1. Au1 Ge3 Pt4 Sr2 [P-4m2, tetragonal]: r²SCAN energy above the convex hull 48 meV atom⁻¹, cohesive energy of the solid 4.90 eV atom⁻¹, DOS at the Fermi level 0.44 per eV per atom, band-structure Sommerfeld coefficient γ$_{band}$ 10.5 mJ/(mol K²), crystallographic density D$_x$ 11.27 g/cm³, energy of formation including the spin-orbit interaction -0.738 eV atom⁻¹
2. Au1 Ga1 Mn2 [P4/mmm, tetragonal]: r²SCAN energy above the convex hull 25 meV atom⁻¹, cohesive energy of the solid 3.45 eV atom⁻¹, DOS at the Fermi level 0.36 per eV per atom, band-structure Sommerfeld coefficient γ$_{band}$ 3.44 mJ/(mol K²), crystallographic density D$_x$ 10.09 g/cm³, energy of formation including the spin-orbit interaction -0.286 eV atom⁻¹
3. Ca1 Cu3 Ga2 O12 Sb2 [Pn-3, cubic]: r²SCAN vibrational entropy S$_{vib}$ at T = 50 K 14 J/(mol K), vibrational entropy S$_{vib}$ at T = 100 K 74 J/(mol K), vibrational entropy S$_{vib}$ at T = 200 K 226 J/(mol K), vibrational entropy S$_{vib}$ at T = 298 K 362 J/(mol K), vibrational entropy S$_{vib}$ at T = 600 K 660 J/(mol K), vibrational entropy S$_{vib}$ at T = 1000 K 902 J/(mol K)
4. Sc6NiPd5 [Immm]: r²SCAN energy above the convex hull 5 meV atom⁻¹, cohesive energy of the solid 4.94 eV atom⁻¹, DOS at the Fermi level 0.60 per eV per atom, band-structure Sommerfeld coefficient γ$_{band}$ 17.0 mJ/(mol K²), crystallographic density D$_x$ 6.80 g/cm³
5. dinickel boride (Ni2B) [I4/mcm, tetragonal], (001) in-plane biaxial strain of -2%: PBEsol+DMFT electronic specific heat coefficient 4.887 mJ/(mol K²)
6. W2Ru [Cmmm]: PBEsol+DMFT electronic specific heat coefficient 5.682 mJ/(mol K²)
7. Fe2 Zn1 Zr6 [Immm, orthorhombic]: r²SCAN energy above the convex hull 122 meV atom⁻¹, cohesive energy of the solid 5.01 eV atom⁻¹, DOS at the Fermi level 0.76 per eV per atom, band-structure Sommerfeld coefficient γ$_{band}$ 16.20 mJ/(mol K²), crystallographic density D$_x$ 6.77 g/cm³
8. LiBaBi [P63/mmc]: r2SCAN+rVV10 constant-volume heat capacity at 50 K 37.5 J/(mol K), constant-volume heat capacity at 100 K 53.7 J/(mol K), constant-volume heat capacity at 200 K 66.6 J/(mol K), constant-volume heat capacity at 298 K 70.8 J/(mol K), constant-volume heat capacity at 600 K 73.8 J/(mol K), constant-volume heat capacity at 1000 K 74.4 J/(mol K)